Computed values

Er2CuAl (Fm-3m), (110) surface by DFT (r2SCAN) (remark: on (110), with the saddle 0.39 eV below the gas) -> r2SCAN E_act for surface dissociation of NH3 (gas-phase initial state) 0.00 eV